RbTlSiS3 [C2/m] by r²SCAN+rVV10 → stiffness matrix element C11 33.8 GPa, stiffness matrix element C12 6.8 GPa, stiffness matrix element C13 14.6 GPa, stiffness matrix element C22 49.1 GPa, stiffness matrix element C23 8.0 GPa, stiffness matrix element C33 52.0 GPa
tetragonal Ca₂Ir₃AgSn₄ [P-4m2] by DFT-r2SCAN → electric field gradient (EFG) V_zz at calcium nuclei 1.51 ×10²¹ V/m², EFG asymmetry parameter η at the Ca site 0.34, magnitude of C_Q(Ca) 1.49 MHz, highest Ca NQR frequency 0.316 MHz, electric field gradient (EFG) V_zz at silver nuclei 7.66 ×10²¹ V/m², EFG asymmetry parameter η at the Ag site 0.00
orthorhombic AgScSe₂ [P2₁2₁2₁] by r²SCAN with spin–orbit coupling → valence-band spin-splitting energy 0.00 meV, valence-band spin-splitting coefficient α 0.09 eV Å, conduction-band spin splitting 0.00 meV
monoclinic NaPb₂SbBr₈ [P2/m] by r²SCAN shifted to the HSE06 gap with spin–orbit coupling → refractive index extrapolated to infinite wavelength 2.28, optical permittivity ε_opt 5.19, refractive index at a wavelength of 589 nm 2.52, optical anisotropy Δn in the long-wavelength limit 0.033, 589 nm birefringence 0.101, direct absorption onset at α = 1 μm⁻¹ 2.68 eV
orthorhombic PdS₂O₅ [Cmcm] by DFT-HSE06 → calculated E_gap 2.50 eV
tetragonal Sc₃FeCo₂ [P4/mmm] by DFT-r2SCAN → ρλ along the worst axis 17.8 ×10⁻¹⁶ Ω m², current spin polarisation P 63 %
diamond cubic Si, substitutional Bi dopant adjacent to a substitutional S dopant by DFT-HSE06 (remark: shallow levels aren't counted) → highest stable q 1 e, minimum stable charge 0 e
cubic LuPt [Pm-3m] by DFT-r2SCAN → bulk modulus B_0 137 GPa